Computed values

Calculations on Ni(001) on LiAlO2(100) (γ-LiAlO2 structure) with r2SCAN+rVV10 (remark: this method failed a lab check: a work of adhesion's change between two substrates) yield a contact angle of 130 degrees.